crystal & symmetry & system & theory & remark & result \\
\hline
ordered In0.5Al0.5Se & Pnma & - & LDA & - & formation energy per atom -0.57 eV per atom \\
Ge(SO3)2 & P21/c & C dopant on an O site (C_{O}), Wyckoff site 4e at 0.28, 0.17, 0.97, growth conditions giving the lowest defect formation energy & r2SCAN with HSE06 band edges & - & midgap formation energy 5.26 eV \\
amorphous La56Ba44 oxide & - & - & r2SCAN & a learned potential made the glass & static dielectric constant ε0 22.146 \\
Al3InPAsSb2 & Cm & - & MACE-MPA-0 (machine-learned potential) & - & mean atomic volume 26.9 Å³ per atom \\
LiBa4CuO4(CO3)2 & I-42m & hole transport & HSE06 with spin–orbit coupling & - & thermopower S with 1e+18 carriers/cm³ at 600 K 685 uV/K; thermopower S with 1e+19 carriers/cm³ at 600 K 486 uV/K; thermopower S with 1e+20 carriers/cm³ at 600 K 288 uV/K; thermopower S with 1e+21 carriers/cm³ at 600 K 99 uV/K \\
CaAgAlF6 & P-31c & - & r2SCAN & - & Pugh's ratio B/G 3.20; P-wave velocity VP 4.34 km s⁻¹; shear-wave speed cs 2.04 km s⁻¹; Debye velocity 2.29 km s⁻¹; Debye temperature θD 284 K; minimum lattice thermal conductivity 0.81 W/mK \\
PtTe(0001) on top of ZnP2(001) & - & - & r2SCAN+rVV10 & - & shortest film–substrate distance 2.65 Å; interfacial dipole energy 0.342 eV \\
Mg2CdZnSe4 & I-42m & - & r2SCAN & - & mean atomic volume 25.9 Å³ per atom \\
Zr3Zn3C & Fd-3m & - & r2SCAN & - & C11 241 GPa; C12 80.2 GPa; C44 85.7 GPa \\
ErPt & P63/mmc & - & r2SCAN & - & calculated density 13.30 g cm⁻³; energy above the lowest-energy combination of other phases 48 meV atom⁻¹; Fermi-level density of states 0.37 per eV per atom \\
Ba2MnZrS6 & P21/c & - & r2SCAN & - & net magnetic moment μ 0.00 μ_B/atom \\
dehydrated K-natrolite (K2Al2Si3O10) & - & - & r2SCAN & - & rms vibrational amplitude of Si in the a direction at 298 K 0.094 Å; rms displacement u_rms of Si along [010] at T = 298 K 0.091 Å; rms vibrational amplitude of silicon in the c direction at 298 K 0.087 Å; rms vibrational amplitude of O in the a direction at 298 K 0.129 Å; rms displacement u_rms of O along [010] at T = 298 K 0.119 Å; rms vibrational amplitude of oxygen in the c direction at 298 K 0.124 Å \\
NbMo & Amm2 & - & SevenNet-0 (machine-learned potential) & - & formation energy per atom -0.17 eV per atom \\
SrPtIn3 & I4mm & - & r2SCAN & - & DOS at EF 0.42 per eV per atom \\
SrAu4Ga & Cmcm & - & r2SCAN & - & L* 89; redness (a*) -2; CIELAB b* (+ yellow, − blue) 6; colour coordinate C* (CIELAB) 6 \\
Mo17O47 & P2/m & - & MS-B86bl & doubtful: it includes the strain energy of another functional's geometry & formation energy per atom -1.78 eV per atom \\
W2Fe3Co & P63/mmc & - & r2SCAN & - & imaginary dielectric function ε2 (interband only) at 3 eV 21; imaginary dielectric function ε2 (interband only) at 5 eV 13 \\
Cr3SeI6Br & P3m1 & - & r2SCAN+U+rVV10 & - & effective mass of electrons 0.85 mₑ \\
P2S7 & P21/c & Br dopant on a S site (Br_{S}), 4e site (0.45, 0.1, 0.62) & r2SCAN+rVV10 with HSE06 band edges & - & E(+/0) - E_VBM 1.56 eV; E_CBM - E(+/0) 1.40 eV; E(0/-) - E_VBM 1.80 eV; E_CBM - E(0/-) 1.16 eV \\
MgPt5P & P4/mmm & - & HSE06 & - & electronic density of states near the Fermi level (within about 0.2 eV) 0.297 states/eV per atom \\
Ca4HfZrO8 & Pbam & - & HSE06 & - & computed bandgap 5.44 eV \\
Tl2CdVF6 & Fm-3m & - & r2SCAN+U & - & valence-band separation Ev1 − Ev2 within the VBM spin channel 0.00 eV \\
orthorhombic CuGeO3 & Pmma & (001) surface, ending in O over Ge and 2 O, from the bulk band edges & r2SCAN+rVV10 & - & surface electron affinity χ 5.45 eV \\
Ag2HgSiS4 & Pmn21 & -4.5% biaxial strain parallel to (001) & PBEsol & - & median energy of optical transitions 4.673 eV; E(ε) − E(0) 23.16 meV atom⁻¹; mean in-plane stress σ∥ (positive = tensile) -3.430 GPa \\
Al2SeS2 & C2/m & - & r2SCAN+rVV10 & - & hole effective mass along [010] 0.25 mₑ; hole mass parallel to the c-axis 3.2 mₑ; mh* (⊥ bc plane) 32 mₑ \\
Ta4W3 & R-3m & - & r2SCAN & - & computed bandgap 0.00 eV \\
K2FeGeTe4 & I-42m & - & r2SCAN+rVV10 & - & distance to the convex hull 20 meV atom⁻¹; cohesive energy 3.18 eV per atom; calculated density 4.71 g cm⁻³; formation enthalpy with spin-orbit coupling -0.573 eV per atom \\
ordered ZnS0.5Se0.5 & Pm & P dopant on a Se site (P_{Se}) (site 2 of 4), 1/8 substitution & r2SCAN & - & energy of substitution 2.15 eV \\
amorphous 70.5SiO2-10.4CaO-13.2Na2O-5.9MgO (mol%) & - & - & r2SCAN+rVV10 & a learned potential made the glass & average Born effective charge of Ca 2.28 e; average Born effective charge of Mg 1.95 e; average Born effective charge of Na 1.08 e; average Born effective charge of O -1.64 e; average Born effective charge of Si 3.07 e \\
Na3MoF6 & P21/c & - & HSE06 & - & maximum absolute local magnetic moment on Mo (atomic-sphere integration) 1.74 μ_B \\
Ca3Hf2Ge & Pc & - & r2SCAN & - & mean atomic volume 30.9 Å³ per atom \\
Mg2Ni21P6 & Fm-3m & - & r2SCAN & - & ⟨V_Bader⟩(Mg) 5.6 Å3; ⟨V_Bader⟩(Ni) 11.8 Å3; ⟨V_Bader⟩(P) 11.7 Å3 \\